Calculated properties

With r2SCAN+rVV10, we obtain for Ba5Ta4O15(0001) [P-3m1] covered by Ti(0001) [P63/mmc] (remark: this method failed a lab check: work of separation) an interface separation energy of 1.90 J/m^2. With r2SCAN+rVV10, we obtain for Pb(111)/C-ended WC(0001) (tungsten carbide type) a work of interfacial separation per unit area of 2.21 J/m^2, a W_adh (upper limit 2 × metal surface energy) of 0.93 J/m^2, an equilibrium wetting angle θ_eq of 0 ° and an equilibrium interfacial distance d_0 of 1.87 Å. Calculations on RbHoO2(10-14) [R-3m] covered by PrAlO3(11-20) [R-3c] with r2SCAN+rVV10 yield an interface separation energy of 0.872 J/m^2, a shortest nearest-neighbour distance across the interface of 2.33 Å and an interface dipole barrier of 2.25 eV. With r2SCAN+rVV10, we obtain for BaF2(111) [Fm-3m] covered by ZrTe(11-20) [P-6m2] (remark: this method failed a lab check: work of separation) an interface separation energy of 0.76 J/m^2. With r2SCAN+rVV10, we obtain for GaN(10-10) [P63mc] covered by Ti2AlN(10-10) [P63/mmc] (remark: this method failed a lab check: work of separation) an interface separation energy of 1.67 J/m^2. With r2SCAN+rVV10, we obtain for Cu(001)/In2O3(11−20) (corundum structure) (remark: this method failed a lab check: a work of adhesion's change between two substrates) a work of interfacial separation per unit area of 1.72 J/m^2, a W_adh (upper limit 2 × metal surface energy) of 1.72 J/m^2 and an equilibrium wetting angle θ_eq of 99 °. Calculations on Bi(0001) on PbF2(111) (fluorite structure) with r2SCAN+rVV10 (remark: this method failed a lab check: a work of adhesion's change between two substrates) yield a work of interfacial separation per unit area of 0.27 J/m^2, a W_adh (upper limit 2 × metal surface energy) of 0.27 J/m^2 and an equilibrium wetting angle θ_eq of 97 °. With r2SCAN+rVV10, we obtain for HoTl(110) [Pm-3m] covered by MgCu2(100) [Fd-3m] an interface separation energy of 2.20 J/m^2, a shortest nearest-neighbour distance across the interface of 2.62 Å and an interfacial contact potential of 0.574 eV. With r2SCAN+rVV10, we obtain for GeS(100) [Pnma] covered by RbH(100) [Fm-3m] an interface separation energy of 0.35 J/m^2, a shortest nearest-neighbour distance across the interface of 1.68 Å and an interface dipole barrier of -1.67 eV. With r2SCAN+rVV10, we obtain for Te2O5(001) [P21] covered by Pd3B(010) [Pnma] (remark: this method failed a lab check: work of separation) an interface separation energy of 1.02 J/m^2. With r2SCAN+rVV10, we obtain for Fm-3m CaF2(110) on F-43m GaN(110) an interface separation energy of 0.916 J/m^2, a shortest nearest-neighbour distance across the interface of 1.88 Å and an interface dipole barrier of -1.61 eV. With r2SCAN+rVV10, we obtain for In(101)/Nb2O5(110) (B-type pentoxide type) (remark: this method failed a lab check: a work of adhesion's change between two substrates) a work of interfacial separation per unit area of 0.65 J/m^2, a W_adh (upper limit 2 × metal surface energy) of 0.65 J/m^2 and an equilibrium wetting angle θ_eq of 75 °. With r2SCAN+rVV10, we obtain for SnF3(111) [Fm-3m] covered by Sb2Te2Se(0001) [R-3m] an interface separation energy of 0.189 J/m^2, a shortest nearest-neighbour distance across the interface of 3.10 Å and an interface dipole barrier of -0.518 eV. With r2SCAN+rVV10, we obtain for KO(111) [Cmce] covered by In6WO12(0001) [R-3] an interface separation energy of 0.475 J/m^2, a shortest nearest-neighbour distance across the interface of 2.64 Å and an interface dipole barrier of 2.11 eV. With r2SCAN+rVV10, we obtain for Au(111) on V-ended VB2(0001) (aluminium diboride structure) a work of interfacial separation per unit area of 4.23 J/m^2, an equilibrium wetting angle θ_eq of 0 ° and an equilibrium interfacial distance d_0 of 2.10 Å. Calculations on BiVO4(010) [Pbcn] covered by ZnGa2S4(100) [I-4] with r2SCAN+rVV10 yield an interface separation energy of 0.25 J/m^2, a shortest nearest-neighbour distance across the interface of 1.91 Å and an interface dipole barrier of 0.95 eV.